DFT results

[HSE06] Ag2CdZn3Ga2S8 in P1, at 8 GPa: distance from silver to the furthest atom in its first coordination sphere = 2.484 angstrom, (V − V_0)/V_0 = -9.016 %